First-principles data

Task: estimate the DFT-r2SCAN result for Sr2AuZn4Sn3 intermetallic in P-4m2.
Answer: electronic density of states at the Fermi level N(E_F) 0.27 per eV per atom

Task: estimate the r2SCAN+SOC result for free carriers (electrons) in rankinite (Ca3Si2O7).
Answer: (S²σ/τ)_max at room temperature 3.0 ×10¹⁰ W/(m K² s), (S²σ/τ)_max at T = 600 K 8.2 ×10¹⁰ W/(m K² s) and (S²σ/τ)_max at T = 900 K 15 ×10¹⁰ W/(m K² s)